{"compound": "As1 Ga1", "space_group": "P63/mmc", "method": "GGA-PBEsol", "unit cell volume [Å³]": 75.34, "number of atoms in the cell": 4, "volume per atom [Å³]": 18.83}
{"compound": "Al1 Ga1 La1 Pd1", "space_group": "R3m", "method": "PET-OMAD-S (machine-learned potential)", "unit cell volume (hexagonal axes, Z = 3) [Å³]": 251.6}
{"compound": "Al1 N2 Y1", "space_group": "P4/mmm", "method": "PET-MAD-S 1.6 (machine-learned potential)", "unit cell volume [Å³]": 48.21, "number of formula units Z": 1}
{"compound": "rutile GeO2", "space_group": "P42/mnm", "method": "rigid-ion Morse (force field)", "unit cell volume (Z = 2) [Å³]": 56.42}
{"compound": "Ag2 Se3 Sn1", "space_group": "Cmc21", "method": "r²SCAN+rVV10", "unit cell volume (Z = 4) [Å³]": 656.6, "volume per atom [Å³]": 27.36}
{"compound": "Al3 Co2 Ti3", "space_group": "P4/mmm", "method": "GGA-PBEsol", "unit cell volume [Å³]": 110.9, "number of formula units Z": 1, "volume per atom [Å³]": 13.86}
{"compound": "Au1 La1 Pt1", "space_group": "Pnma", "method": "GGA-PBEsol", "unit cell volume [Å³]": 261.0, "number of formula units Z": 4, "volume per atom [Å³]": 21.75}
{"compound": "Cu1 Ga2 Ta1", "space_group": "P4/mmm", "method": "LAK", "unit cell volume [Å³]": 60.73, "number of atoms in the cell": 4, "volume per atom [Å³]": 15.18}